Simulation summary

Li₂NiW₂O₈ [P1̄, no. 2] by r2SCAN+U → mass per unit volume 7.04 g/cc, signed distance to the hull of all other phases (positive above) -9 meV/atom
NbVCo [Imma, no. 74] by r²SCAN → mass per unit volume 8.15 g/cc, signed distance to the hull of all other phases (positive above) 20 meV/atom, cohesive energy 5.39 eV atom⁻¹, DOS at EF 0.96 per eV per atom